hexagonal Al3RhNb2 (P63/mmc) by SCAN => unit cell volume 182.9 Å³, number of formula units Z 2, volume per atom 15.24 Å³
cubic ordered Sn0.625Si0.375 (P-43m) by PET-OMat-S (machine-learned potential) => unit-cell volume (8 atoms) 240.4 Å³
trigonal ZnLaPO (P3m1) by r²SCAN => unit cell volume 73.56 Å³, number of formula units Z 1, volume per atom 18.39 Å³
hexagonal RhTiSc (P-62m) by HSE03 => unit-cell volume 161.9 Å³, number of atoms in the cell 9
orthorhombic Ni4Co2Fe3Mn (Pmm2) by r²SCAN (remark: doubtful) => unit cell volume 113.6 Å³, number of formula units Z 1, volume per atom 11.36 Å³
VNi2Ga (I4/mmm) by GGA-PBEsol => volume of the conventional unit cell 93.73 Å³, number of atoms in the cell 8
tetragonal RhBa2H2 (I4/mmm) by r2SCAN+rVV10 => unit cell volume (Z = 2) 245.5 Å³, volume per atom 24.55 Å³
rhombohedral CdRbK3P2 (R3m) by GGA-PBEsol => unit cell volume (hexagonal axes, 21 atoms) 760.5 Å³
orthorhombic Mg2KSbTe (Pnma) by HSE06+D3 => unit-cell volume 600.0 Å³, number of atoms in the cell 20
ZnSnO3 (Pnma) by MACE-MPA-0 (machine-learned potential) => unit cell volume (Z = 4) 229.4 Å³, volume per atom 11.47 Å³
TiIr (Pm-3m) by r²SCAN => volume of the unit cell (2 atoms) 29.96 Å³, volume per atom 14.98 Å³
rhombohedral ordered Mg0.25Zn0.75Te (R3m) by GGA-PBEsol => volume of the conventional unit cell (hexagonal axes) 700.6 Å³, number of atoms in the cell 24, volume per atom 29.19 Å³
B2PSb (P-4m2) by MACE-MPA-0 (machine-learned potential) => cell volume V (4 atoms) 59.65 Å³
orthorhombic Cr2WSi6 (C222) by MACE-MPA-0 (machine-learned potential) => volume of the unit cell 226.2 Å³, number of atoms in the cell 18, volume per atom 12.56 Å³
monoclinic GaIn2BiSe6 (C2/c) by r2SCAN+rVV10 => cell volume 1150 Å³, number of atoms in the cell 40
rhombohedral Al2ScYO6 (R3) by GGA-PBEsol => cell volume (hexagonal axes, Z = 3) 316.6 Å³